First-principles data

[r2SCAN+rVV10] Cs2KNpCl6 (R-3m): distance to the next valence band of its spin = 0.13 eV
[DFT-r2SCAN] LaOs2Si2 (I4/mmm): computed band gap = 0.0 eV
[DFT-r2SCAN] Mg3ZnIn (C2/m): elastic constant (C46) = -0.3 GPa
[HSE03] HfTa2TiSi2 (Pmc21): computed band gap = 0.0 eV
[r2SCAN+rVV10] AgAuF4 (C2/c): exfoliation energy = 25.5 meV/Å², exfoliation energy = 104 meV/atom, layer ionisation energy = 7.14 eV
[r2SCAN+rVV10] Mo3Se2S2Te2 (Cm): volume = 21 Å³/atom
[HISS] LaScNi2Sn2 (P-3m1): bulk modulus = 96 GPa
[PET-MAD-S 1.6 (machine-learned potential)] KAuH2 (R-3m) (remark: doubtful: it relaxed to a cell whose proportions differ from the given one's by over 8%): formation energy = -0.2 eV/atom
[DFT-PBEsol] MgVGe (P4/nmm), neutral missing vanadium atom, 24-atom cell, from the pure elements: formation energy = 2.0 eV
[DD-r2SCANH with spin-orbit coupling] K2Hg3Ge2Se8 (Aea2): excess of the least direct gap over the band gap by DD-r2SCANH = 0.53 eV
[r2SCAN+SOC] melilite-type Sr2ZnGe2OS6, mobile electrons: highest power factor over relaxation time (with a coefficient of at least 100 microvolt per K, 300 K) = 2.2 ×10¹⁰ W/(m K² s)
[DFT-r2SCAN] SrSnS3 (Pnma), neutral missing S atom, site 4c at 0.35 0.25 0.5, S-rich: unrelaxed formation energy = 2.60 eV, change of net moment = 0.0 μB